Computed values

lead terbium selenide (Pb3Tb14Se24) (C2), (001)-oriented surface by band alignment in G0W0 (on r2SCAN's bands) (remark: 4f levels left out) → surface G₀W₀ ionization energy (IE) of the lowest-energy facet 6.24 eV, surface G0W0 electron affinity 3.38 eV
SbTe2 (R-3m) by r2SCAN+D4 → bulk modulus B_0 30 GPa
intermetallic CaAgCu4 (F-43m), neutral copper-on-silver antisite (Cu(Ag)), 24-atom supercell, elemental reference states by PET-OMat-S (machine-learned potential) → E_form 0.45 eV
LuHS (P-6m2) by DFT (r2SCAN) → electric field gradient V_zz at Lu 8.25 ×10²¹ V/m², asymmetry parameter η of the Lu EFG tensor 0.00, magnitude of the Lu quadrupole coupling constant 696 MHz, frequency of the uppermost Lu NQR line 149 MHz, electric field gradient V_zz at H -0.61 ×10²¹ V/m², asymmetry parameter η of the H EFG tensor 0.00
magnesium mercury zinc sulfide (Mg2HgZnS4) (P3m1) by hybrid DFT (HSE06) → lowest q = 0 optical phonon frequency ν_opt (minus sign if imaginary) 33.06 1/cm
AlAs/Hg0.375Zn0.625S on GaAs(110) by HSE06 + spin-orbit coupling → valence band offset (AlAs relative to Hg0.375Zn0.625S) 0.653 eV, computed bandgap of AlAs 1.969 eV, computed bandgap of Hg0.375Zn0.625S 1.797 eV
NaNdSiS4 (P21/m) by r2SCAN shifted to the HSE06 gap → n(0) 2.21, high-frequency relative permittivity 4.89, n at 589 nm 2.30, Δn(λ → ∞) 0.065, birefringence (λ = 589 nm) 0.078, reciprocal dispersive power 19
intermetallic HfNbMoZn (P4mm) by DFT (r2SCAN) (remark: metallic, and in good metals electrons carry most of the heat) → K/G 3.19, longitudinal acoustic velocity 4.59 km/s, transverse elastic wave velocity v_t 2.16 km/s, average sound velocity 2.43 km/s, Debye temperature θ_D 280 K, theoretical minimum κ_L 0.74 W m⁻¹ K⁻¹
barium lanthanum oxide (Ba4LaO5) (I4) by DFT (r2SCAN) → net spin moment 0.00 μB per atom
Ge3F8 (P21/c) by DFT (r2SCAN) → clamped-ion permittivity ε_∞ computed with the r2SCAN functional 2.75
intermetallic Fe3Ni (P4/mmm) by DFT (r2SCAN) → Re(ε) at 633 nm -3.7, Im(ε) at 633 nm 16
diindium pentatelluride (In2Te5) (C2/m), [010] axis strained uniaxially by +0.75% by r2SCAN+D3(BJ) → longest center-to-vertex distance in the Te coordination polyhedron 3.048 Å, avg. transverse strain ε_T -0.262 %
Y5In (P4/mmm) by DFT (r2SCAN) → unscreened Drude plasma energy 2.94 eV, smallest principal Drude plasma energy ħω_p 1.07 eV, lowest-energy plasmon 12.32 eV, α_s (opaque sample) 46 %, T_vis of a 10 nm film 31 %, hyperbolic spectral bandwidth Δ(ħω) 0.00 eV
YRhSn (Pnma) by DFT (r2SCAN) → average net Bader charge per Y atom 1.68 e, average net Bader charge per Rh atom -1.31 e, average net Bader charge per Sn atom -0.37 e
laurionite-type strontium hydroxide iodide by DFT (r2SCAN) → static dielectric constant 9.1
intermetallic TiRu3Al2 (P4/mmm) by DFT (r2SCAN) → average net Bader charge per Ti atom 1.47 e, average net Bader charge per Ru atom -1.81 e, average net Bader charge per Al atom 1.98 e
NiV2O6·4H2O (001) (C2/c), H termination above O (out of VO2H2), O, VOH2 (out of VO2H2) and 2 O by r2SCAN+U → vertical relaxation of surface hydrogen (negative towards the centre of the slab) -0.31 Å
zinc beryllium telluride (Zn3BeTe4) (I-42m), tellurium-on-zinc antisite (Te(Zn)), 2a position with (x, y, z) = (0, 0, 0) by r2SCAN+rVV10 with HSE06 band edges → FWHM at 300 K of the luminescence from hole capture by a centre of charge -1 0.45 eV
intermetallic Ca3Mg2Al (Cmmm), neutral calcium vacancy (V(Ca)) (next to 3 Al, 6 Ca and 5 Mg), 36-atom host supercell by TM → mean density of states in a window of roughly ±0.4 eV centred on E_F 0.725 states/eV per atom
cadmium zinc sulfide (CdZn6S7) (R3m) by Stillinger-Weber (force field) (remark: without LO-TO splitting) → ω_max(Γ) 466 1/cm
Mg3CdTeS3 (R3m), [11-20] axis strained uniaxially by -0.5% by DFT (r2SCAN) → avg. transverse strain ε_T 0.171 %
CrZrTaO6 (P42nm), at 300 K by r2SCAN+U → a-axis lattice thermal conductivity of a single 100 nm grain 5.6 W m⁻¹ K⁻¹, phonon thermal conductivity in the b direction inside one 100 nm grain 5.6 W m⁻¹ K⁻¹, intragrain lattice thermal conductivity along c for a grain size of 100 nm 5.1 W m⁻¹ K⁻¹
calcium magnesium manganese oxide (CaMg30MnO32) (P4/mmm) by r2SCAN+U → saturation magnetic polarisation J_s 0.096 T
calcium iron nitride (CaFeN4) (P-1) by DFT (r2SCAN) → V/N 11.4 Å3/atom